DFT results

When NbW in #221 is calculated with PET-OMat-S (machine-learned potential), the unit cell volume (2 atoms) is 34.24 Å³.

When ZrSiSe4 in I41/amd is calculated with LDA, the conventional cell volume is 572.0 Å³ and the number of formula units Z is 4.

When Sr4In2Au6Sn3Ge5 in Fmm2 is calculated with HSE, the volume of the unit cell is 1880 Å³, the number of atoms in the cell is 80 and the volume per atom is 23.50 Å³.

We ran r²SCAN on Fe3Cu5 in C2/m and found that its unit cell volume (80 atoms) is 929.6 Å³.